Crystal, Space group, Case, Method, Remark, Result
Ca2ClN, "R-3m, No. 166", conduction-band electrons, HSE06 + SOC, -, Seebeck coefficient at 900 K and a carrier concentration of 1e+18 cm⁻³ -674 μV/K; Seebeck coefficient at 900 K and a carrier concentration of 1e+19 cm⁻³ -476 μV/K; Seebeck coefficient at 900 K and a carrier concentration of 1e+20 cm⁻³ -281 μV/K; Seebeck coefficient at 900 K and a carrier concentration of 1e+21 cm⁻³ -112 μV/K
La4S4Te3, "C2/m, No. 12", hole carriers, HSE06 + SOC, -, Seebeck coefficient at 900 K and a carrier concentration of 1e+18 cm⁻³ 722 μV/K; Seebeck coefficient at 900 K and a carrier concentration of 1e+19 cm⁻³ 524 μV/K; Seebeck coefficient at 900 K and a carrier concentration of 1e+20 cm⁻³ 326 μV/K; Seebeck coefficient at 900 K and a carrier concentration of 1e+21 cm⁻³ 128 μV/K
Ba2RuH6, Fm-3m, electrons, r2SCAN + SOC, -, Seebeck coefficient at 900 K and a carrier concentration of 1e+18 cm⁻³ -774 μV/K; Seebeck coefficient at 900 K and a carrier concentration of 1e+19 cm⁻³ -576 μV/K; Seebeck coefficient at 900 K and a carrier concentration of 1e+20 cm⁻³ -378 μV/K; Seebeck coefficient at 900 K and a carrier concentration of 1e+21 cm⁻³ -179 μV/K
lithium dysprosium germanide (LiDyGe), "P-62m, No. 189", conduction-band electrons, r2SCAN + SOC, "The undoped crystal's own electrons and holes change the coefficient by 10 μV/K or more up to 10¹⁹ per cm³ at 300 K, up to 10²⁰ at 600 K and up to 10²⁰ at 900 K, and the second set's often at heavier doping and lower temperature too. Those values hang on the overlap, and on giving electrons and holes the same relaxation time. r2SCAN can close a real gap. In the DFT code and without spin-orbit coupling, HSE06 gives these bands no gap", Seebeck coefficient at 900 K and a carrier concentration of 1e+18 cm⁻³ -28 μV/K; Seebeck coefficient at 900 K and a carrier concentration of 1e+19 cm⁻³ -30 μV/K; Seebeck coefficient at 900 K and a carrier concentration of 1e+20 cm⁻³ -50 μV/K; Seebeck coefficient at 900 K and a carrier concentration of 1e+21 cm⁻³ -40 μV/K
Ag2SeO4, Fddd, electrons, r2SCAN + SOC, "The undoped crystal's own electrons and holes change the coefficient by 10 μV/K or more up to 10¹⁸ per cm³ at 900 K, and the second set's often at heavier doping and lower temperature too. Those values hang on the gap, and on giving electrons and holes the same relaxation time. r2SCAN usually makes a gap too narrow. HSE06 gives these bands a gap of 2.16 eV", Seebeck coefficient at 900 K and a carrier concentration of 1e+18 cm⁻³ -433 μV/K; Seebeck coefficient at 900 K and a carrier concentration of 1e+19 cm⁻³ -310 μV/K; Seebeck coefficient at 900 K and a carrier concentration of 1e+20 cm⁻³ -136 μV/K
tin phosphide (SnP4), "P21/c, No. 14", hole carriers, r2SCAN + SOC, "The undoped crystal's own electrons and holes change the coefficient by 10 μV/K or more up to 10²⁰ per cm³ at 300 K, up to 10²⁰ at 600 K and up to 10²¹ at 900 K, and the second set's often at heavier doping and lower temperature too. Those values, of which some even have their sign reversed, hang on the overlap, and on giving electrons and holes the same relaxation time. r2SCAN can close a real gap. HSE06 gives these bands no gap", Seebeck coefficient at 900 K and a carrier concentration of 1e+18 cm⁻³ -7 μV/K; Seebeck coefficient at 900 K and a carrier concentration of 1e+19 cm⁻³ -6 μV/K; Seebeck coefficient at 900 K and a carrier concentration of 1e+20 cm⁻³ 2 μV/K; Seebeck coefficient at 900 K and a carrier concentration of 1e+21 cm⁻³ 53 μV/K
ordered Mg0.75Zn0.25Te, "P-43m, No. 215", conduction-band electrons, HSE06 + SOC, -, Seebeck coefficient at 900 K and a carrier concentration of 1e+18 cm⁻³ -497 μV/K; Seebeck coefficient at 900 K and a carrier concentration of 1e+19 cm⁻³ -304 μV/K; Seebeck coefficient at 900 K and a carrier concentration of 1e+20 cm⁻³ -138 μV/K
holmium aluminum carbide (Ho3AlC), "Pm-3m, No. 221", conduction-band electrons, r2SCAN + SOC, "The undoped crystal's own electrons and holes change the coefficient by 10 μV/K or more up to 10²⁰ per cm³ at 300 K, up to 10²⁰ at 600 K and up to 10²¹ at 900 K, and the second set's often at heavier doping and lower temperature too. Those values hang on the overlap, and on giving electrons and holes the same relaxation time. r2SCAN can close a real gap. In the DFT code and without spin-orbit coupling, HSE06 gives these bands no gap", Seebeck coefficient at 900 K and a carrier concentration of 1e+18 cm⁻³ -24 μV/K; Seebeck coefficient at 900 K and a carrier concentration of 1e+19 cm⁻³ -26 μV/K; Seebeck coefficient at 900 K and a carrier concentration of 1e+20 cm⁻³ -38 μV/K; Seebeck coefficient at 900 K and a carrier concentration of 1e+21 cm⁻³ -82 μV/K
Sr2MgBiP, Cmc21, holes, r2SCAN + SOC, "The undoped crystal's own electrons and holes change the coefficient by 10 μV/K or more up to 10¹⁸ per cm³ at 900 K, and the second set's often at heavier doping and lower temperature too. Those values hang on the gap, and on giving electrons and holes the same relaxation time. r2SCAN usually makes a gap too narrow. HSE06 gives these bands a gap of 0.95 eV", Seebeck coefficient at 900 K and a carrier concentration of 1e+18 cm⁻³ 452 μV/K; Seebeck coefficient at 900 K and a carrier concentration of 1e+19 cm⁻³ 348 μV/K; Seebeck coefficient at 900 K and a carrier concentration of 1e+20 cm⁻³ 184 μV/K; Seebeck coefficient at 900 K and a carrier concentration of 1e+21 cm⁻³ 75 μV/K
Cd2TeS, I-42d, electrons, r2SCAN + SOC, -, Seebeck coefficient at 900 K and a carrier concentration of 1e+18 cm⁻³ -372 μV/K; Seebeck coefficient at 900 K and a carrier concentration of 1e+19 cm⁻³ -188 μV/K; Seebeck coefficient at 900 K and a carrier concentration of 1e+20 cm⁻³ -66 μV/K
As2BaF12, "P1, No. 1", hole carriers, HSE06 + SOC, "The holes are so heavy that they may hop rather than move in bands, which the calculation assumes", Seebeck coefficient at 900 K and a carrier concentration of 1e+18 cm⁻³ 898 μV/K; Seebeck coefficient at 900 K and a carrier concentration of 1e+19 cm⁻³ 700 μV/K; Seebeck coefficient at 900 K and a carrier concentration of 1e+20 cm⁻³ 501 μV/K; Seebeck coefficient at 900 K and a carrier concentration of 1e+21 cm⁻³ 303 μV/K
cesium lithium niobium sulfide (Cs2LiNbS4), "P-1, No. 2", hole carriers, r2SCAN + SOC, -, Seebeck coefficient at 900 K and a carrier concentration of 1e+18 cm⁻³ 793 μV/K; Seebeck coefficient at 900 K and a carrier concentration of 1e+19 cm⁻³ 595 μV/K; Seebeck coefficient at 900 K and a carrier concentration of 1e+20 cm⁻³ 396 μV/K; Seebeck coefficient at 900 K and a carrier concentration of 1e+21 cm⁻³ 200 μV/K
inverse spinel MgGa2O4, Imma, electrons, HSE06 + SOC, -, Seebeck coefficient at 900 K and a carrier concentration of 1e+18 cm⁻³ -478 μV/K; Seebeck coefficient at 900 K and a carrier concentration of 1e+19 cm⁻³ -283 μV/K; Seebeck coefficient at 900 K and a carrier concentration of 1e+20 cm⁻³ -114 μV/K
β-CK2O3, -, hole carriers, HSE06 + SOC, "The holes are so heavy that they may hop rather than move in bands, which the calculation assumes", Seebeck coefficient at 900 K and a carrier concentration of 1e+18 cm⁻³ 835 μV/K; Seebeck coefficient at 900 K and a carrier concentration of 1e+19 cm⁻³ 637 μV/K; Seebeck coefficient at 900 K and a carrier concentration of 1e+20 cm⁻³ 438 μV/K; Seebeck coefficient at 900 K and a carrier concentration of 1e+21 cm⁻³ 237 μV/K
BaSe2S, P-421m, electrons, HSE06 + SOC, -, Seebeck coefficient at 900 K and a carrier concentration of 1e+18 cm⁻³ -622 μV/K; Seebeck coefficient at 900 K and a carrier concentration of 1e+19 cm⁻³ -425 μV/K; Seebeck coefficient at 900 K and a carrier concentration of 1e+20 cm⁻³ -237 μV/K; Seebeck coefficient at 900 K and a carrier concentration of 1e+21 cm⁻³ -106 μV/K
BLiS3Sr, "Pnma, No. 62", conduction-band electrons, HSE06 + SOC, -, Seebeck coefficient at 900 K and a carrier concentration of 1e+18 cm⁻³ -680 μV/K; Seebeck coefficient at 900 K and a carrier concentration of 1e+19 cm⁻³ -483 μV/K; Seebeck coefficient at 900 K and a carrier concentration of 1e+20 cm⁻³ -289 μV/K; Seebeck coefficient at 900 K and a carrier concentration of 1e+21 cm⁻³ -122 μV/K